Calculated properties

We ran r²SCAN on NbCr2P (Cmcm) and found that its 44 component of the elastic stiffness tensor in Voigt notation is 98.0 GPa, its 55 component of the elastic stiffness tensor in Voigt notation is 126 GPa and its 66 component of the elastic stiffness tensor in Voigt notation is 112 GPa.
When Ta6O13 (C2/m) is calculated with r²SCAN, the Re(ε) at 633 nm is 0.78 and the ε2 at 633 nm is 1.9.
We ran r²SCAN on Zr3Ni3As4 (I-43d) and found that its effective mass of electrons is 0.66 m_e.
When the (100) surface plane of ordered Cd0.25Zn0.75Se (Amm2) (outermost layer CdZnSe2, subsurface Zn2Se2, from the bulk band edges) is calculated with r²SCAN+rVV10, the conduction band minimum below the vacuum level is 4.34 eV.
When AlRuO4 (P2_1/c) is calculated with HSE06, the cell volume per atom is 9.7 Å^3/atom.
We ran HSE06 on AgGaGeTe4 (I-4) and found that its computed band gap is 1.15 eV.
When the (010) surface plane of W4Ni3 (Cm) (thickness t = 5.3 Å) is calculated with r²SCAN (remark: doubtful: the cells may differ in a second way, such as a distortion that only some of them made, so their differences needn't come from the stated change), the surface formation energy is 2.65 J m-2.
When calcium silicofluoride (R-3) is calculated with PBE0, the cell volume per atom is 15.1 Å^3/atom.
We ran r²SCAN on a neutral missing Ga atom (V(Ga)) in α-lithium gallium oxide (under gallium-rich conditions) and found that its defect formation energy is 9.61 eV.
We ran HSE06 on Rb3Zn2NiF9 (P-3m1) and found that its largest magnitude of the magnetisation integrated over one Ni-centred atomic sphere is 1.77 Bohr magnetons.
We ran r²SCAN+rVV10 with HSE06 band edges on the Mo0.25W0.75Te2/Bi2Se3 vdW heterojunction (remark: unreliable, as it has next to no gap; this method failed a lab check: barrier for holes) and found that its hole barrier from Bi2Se3 into Mo0.25W0.75Te2 is -1.397 eV.
When the (101) surface plane of GdFe4Al8 (I4/mmm) (outermost layer Al, subsurface Fe2Al2) is calculated with r²SCAN, the electron work function is 4.28 eV.
When Nb2W3Mo4 (P-3m1) (ε_biax = +1% in the (0001) plane, all other strains zero) is calculated with r²SCAN+SOC, the density of electronic states g(E) within roughly 0.2 eV on either side of the Fermi level is 0.428 states/eV per atom.
When an isolated sheet of ordered Sb2S0.5Te2.5 (Cm) (3-layer slab) is calculated with rVV10, the cleavage energy Ecl is 0.44 J m-2.
When MgSnBi2 (I-42d) is calculated with r²SCAN+rVV10, the imaginary part of the interband dielectric function at 0.5 eV is 3.8, the imaginary part of the interband dielectric function at 0.75 eV is 4.3, the imaginary part of the interband dielectric function at 1 eV is 7.0, the imaginary part of the interband dielectric function at 1.25 eV is 19, the imaginary part of the interband dielectric function at 1.5 eV is 17 and the imaginary part of the interband dielectric function at 2 eV is 8.9.
We ran r²SCAN on silver zinc phosphate (P2_1/c) (T = 300 K) and found that its median group velocity vg of the heat carriers is 1.7 km s⁻¹.
We ran r²SCAN+rVV10 on C6H10MnN8O (P-1) and found that its mean atoms-in-molecules (AIM) charge on Mn is 1.56 e, its mean atoms-in-molecules (AIM) charge on C is 0.37 e, its mean atoms-in-molecules (AIM) charge on O is -1.28 e, its mean atoms-in-molecules (AIM) charge on N is -0.53 e and its mean atoms-in-molecules (AIM) charge on H is 0.17 e.
We ran HSE06 on TaMoSe2S2 (P-6m2) and found that its computed band gap is 0.00 eV.
We ran r²SCAN on the (001) surface plane of Cu2CdSiSe4 (I-42m) (outermost layer half a layer of Cu, subsurface 2 Se, from the bulk band edges) and found that its conduction band minimum below the vacuum level is 4.07 eV.
When Cr2Ni5Rh2 (C2/m) is calculated with r²SCAN, the bare plasma frequency ωpl is 2.66 eV, the r.m.s. Fermi speed is 1.70 ×10⁵ m/s, the resistivity–mean free path product (ρλ) is 13.1 ×10⁻¹⁶ Ω m², the lowest free-carrier plasma energy is 2.53 eV, the maximum Drude plasma frequency is 2.81 eV and the ρλ product along the best axis is 12.4 ×10⁻¹⁶ Ω m².
We ran r²SCAN on Pa2TeO8 (C2/m) and found that its average Bader volume of Pa is 15.0 Å3, its average Bader volume of Te is 8.3 Å3 and its average Bader volume of O is 13.0 Å3.
We ran r²SCAN on Sc2CoIn (P4/mmm) (-1.5% biaxial strain in the (100) plane) and found that its lowest Γ-point phonon frequency excluding acoustic modes (imaginary reported as negative) is 126.1 cm-1.
We ran r²SCAN on ScNiC2 (P4/nmm) and found that its Drude plasma frequency in the a direction is 3.9 eV and its c-axis plasma frequency is 3.9 eV.
We ran r²SCAN on the (123) surface plane of Y3Pt2Ga9 (Immm) (outermost layer 2 Ga, subsurface Ga) and found that its surface formation energy is 1.17 J m-2.